Calculated properties

Formula & Symmetry & System & Theory & Result \\
\hline
Ag$_{2}$CdGeSe$_{4}$ & No. 82 & temperature: 600, bands: hse06, carriers: electrons, doping: 19 & AMSET without the carriers' screening of phonons (r2SCAN's bands fitted to HSE06's, with spin-orbit coupling) & AMSET-predicted Seebeck coefficient α at 600 K for 10¹⁹ cm⁻³ electron doping -142 uV/K \\
Y$_{2}$CSe & No. 194 & temperature: 600, bands: hse06, carriers: electrons, doping: 19 & AMSET without the carriers' screening of phonons (r2SCAN's bands fitted to HSE06's, with spin-orbit coupling) & AMSET-predicted Seebeck coefficient α at 600 K for 10¹⁹ cm⁻³ electron doping -339 uV/K; maximum n-type power factor at 600 K (AMSET) 19.3 μW/(cm K²); maximum n-type power factor along the best axis at 600 K (AMSET) 24.0 μW/(cm K²); n-type power factor anisotropy at 600 K (AMSET, best-axis peak over worst-axis value at the same doping) 2.4; zT_max (n-type, 600 K, assumed κ$_{lat}$) 0.69 \\